CuNi9O10 in P-1 by r2SCAN+U shifted to the HSE06 gap -> E_onset (direct absorption, α = 1/μm) 3.02 eV, calculated absorption onset energy minus bandgap 0.20 eV, E_onset (direct absorption, α = 10/μm) 3.03 eV, direct-transition absorption coefficient α(589 nm) 0.00 per μm, maximum theoretical PV efficiency for a 0.5-micrometer-thick absorber (direct absorption only) 1.8 %
ErPdAsP in P4/nmm, No. 129 by r2SCAN meta-GGA -> density of states within about 0.2 eV of the Fermi energy 0.871 states/eV per atom, near-E_F spin polarization -17.91 %, maximum spin magnetic moment on a single atom 2.842 Bohr magnetons
intermetallic BaPdAu₂ in R3̄m, No. 166 by HSE06 hybrid DFT -> calculated energy band gap 0.00 eV
CsPuSnI6 in P312, 119Sn Mössbauer spectrum by r2SCAN meta-GGA -> isomeric shift of Sn referred to CaSnO₃ or SnO₂ 4.04 mm/s, Mössbauer quadrupole splitting of tin 0.07 mm/s, main component V_zz of the EFG tensor at Sn -0.86 ×10²¹ V/m², EFG asymmetry parameter η at the Sn site 0.35
intermetallic Sc₄AgIn₂Ga in R3̄m, No. 166 by r2SCAN meta-GGA -> stiffness coefficient c11 140 GPa, stiffness coefficient c12 56.1 GPa, stiffness coefficient c13 40.9 GPa, stiffness coefficient c33 156 GPa, stiffness coefficient c44 23.8 GPa, stiffness coefficient c14 -22.4 GPa
MgMnCl4 in P2/m by GGA-PBEsol -> maximum spin magnetic moment on a single atom 4.323 Bohr magnetons
Rb₂HgBr₃Cl in Immm, No. 71 by r2SCAN+rVV10 -> calculated E_g^dir 2.37 eV, calculated E_g^SOC 1.39 eV
intermetallic WAu₃ in P6₃/mmc, No. 194 by PET-OMat-S (machine-learned potential) -> cell volume per atom 17.4 A^3/atom
intermetallic TaMnRu₂ in P4/mmm, No. 123 by r2SCAN + SOC -> m_orb(Ta) for M ∥ c -0.008 Bohr magnetons, m_orb(Ru) for M ∥ c 0.001 Bohr magnetons, orbital contribution to the Ta magnetic moment with spins oriented along the a axis -0.002 Bohr magnetons, orbital contribution to the Ru magnetic moment with spins oriented along the a axis -0.008 Bohr magnetons
monoclinic Ga₂S₃ in Cc, No. 9, electron carriers by r2SCAN + SOC -> S at carrier concentration 1e+18 cm⁻³ and T = 300 K -336 μV K⁻¹, S at carrier concentration 1e+19 cm⁻³ and T = 300 K -155 μV K⁻¹, S at carrier concentration 1e+20 cm⁻³ and T = 300 K -44 μV K⁻¹
1L-MoTe₂ contacted by Pb(100) by r2SCAN+rVV10 -> W_ad (unrelaxed) 0.363 J/m^2, interlayer spacing at the contact 3.462 Å, work function Φ of the contact 3.976 eV, vacuum level shift on adding the 2D layer 0.187 eV
intermetallic LiNbCoGa in F4̄3m, No. 216, carriers: electrons by a model fitted to full electron-phonon transport (PBEsol, on bands fitted to HSE06's, with spin-orbit coupling) -> highest direction-averaged electron power factor (PF), modelled by a fit to full matrix elements 20 μW/(cm K²)
Ta₂Mo₂C₃ (tantalum molybdenum carbide) in C2/m, No. 12 by r2SCAN meta-GGA -> average self-force constant of Ta 278 N/m, average self-force constant of Mo 256 N/m, average self-force constant of C 282 N/m
B6As in R-3m by DFT-LDA -> electron effective mass 0.34 mₑ
RbNaS (rubidium sodium sulfide) in P4/nmm, No. 129, Cl replacing S by r2SCAN+rVV10 with HSE06 band edges (remark: further charges may be stable) -> trap level E_t − E_v (+/0) 3.39 eV, trap depth E_c − E_t (+/0) 0.08 eV
BaNiSe₂ (barium nickel selenide) in P4/nmm, No. 129 by r2SCAN + SOC -> m_orb(Ni) for M ∥ c 0.064 Bohr magnetons, orbital magnetic moment of nickel with spins along [110] 0.056 Bohr magnetons
BaPdTeO₆ in P312, No. 149, F replacing O by r2SCAN with HSE06 band edges -> spectral width of the emission at T = 300 K (h⁺ capture, initial q = 0) 0.56 eV
Cmc21 HfGeTe4(010) on R-3m Ba3As2O8(01-12) by r2SCAN+rVV10 with HSE06 band edges -> valence band step from Ba₃As₂O₈ to HfGeTe₄ 2.88 eV, conduction band step from Ba₃As₂O₈ to HfGeTe₄ -2.74 eV
FePS in P2₁/c, No. 14, As replacing S by r2SCAN with HSE06 band edges (remark: further charges may be stable) -> trap level E_t − E_v (+/-) 0.63 eV, trap depth E_c − E_t (+/-) 0.56 eV
intermetallic Y₃Au₃Bi₄ in I4̄3d, No. 220 by r2SCAN+rVV10 -> B/G 2.07, longitudinal elastic wave velocity (v_l) 3.47 km s⁻¹, transverse sound velocity 1.88 km s⁻¹, mean sound speed 2.10 km s⁻¹, θ_D 212 K, lower limit of lattice thermal conductivity 0.46 W m⁻¹ K⁻¹
Hf2BN in Cmcm, (111) surface by r2SCAN meta-GGA -> E_surf 2.09 J/m^2
Mn₃AlB (manganese aluminum boride) in P6₃/mmc, No. 194 by r2SCAN meta-GGA -> B_0 102 GPa
LaGaTe₂ (lanthanum gallium telluride) in Cmcm, No. 63 by r2SCAN+rVV10 -> net magnetic moment μ 0.00 μ_B/atom
β-CoSO₄, T/K = 300 by r2SCAN+U -> median heat-carrier MFP 11 nm, median group velocity v_g of the heat carriers 3.1 km s⁻¹, median τ_ph (heat carriers) 4.0 ps
LaCo₂SiP in I4mm, No. 107, (1 0 0) surface, 7.9 Å thick by r2SCAN meta-GGA -> net magnetic moment μ 0.04 μ_B/atom
Pa₆C₅H in C2/m, No. 12 by r2SCAN meta-GGA -> DOS at the Fermi level (SOC included) 0.63 per eV per atom
Sr₃Fe₃TaSi₂O₁₄ in P321, No. 150 by r2SCAN+U -> average frequency weighted by the Sr partial VDOS 128 cm-1, average frequency weighted by the Fe partial VDOS 269 cm-1, average frequency weighted by the Ta partial VDOS 164 cm-1, average frequency weighted by the Si partial VDOS 577 cm-1, average frequency weighted by the O partial VDOS 453 cm-1
CsAuSe₂O₈ in P1̄, No. 2 by GGA-PBEsol -> ε_s 6.6
CaZn₂PBr₃ in Pm, No. 6 by r2SCAN meta-GGA -> minimum optical phonon frequency ω_min at the Γ point (imaginary modes negative) 37.93 cm-1
CoZr₂S₄ (cobalt zirconium sulfide) in Cm, No. 8 by r2SCAN meta-GGA -> shear modulus 38.3 GPa, modulus of elasticity 97.1 GPa, Poisson's ratio (μ) 0.27, D_calc 4.51 g/cc, inverse volume compressibility 67.9 GPa, A_U 1.3
Au₂SbSe in R3̄m, No. 166 by r2SCAN meta-GGA -> formation enthalpy -0.03 eV per atom
intermetallic Ba₂ZnMg in Imm2, No. 44, with the lattice vectors of Ba₂ZnAl by r2SCAN+SOC -> Fermi velocity averaged over the Fermi surface 3.575 10⁵ m/s